* orthorhombic Ge2 Pd2 Pt1 (Cmc21): SevenNet-l3i5 (machine-learned potential) unit-cell volume (20 atoms) 323.2 Å³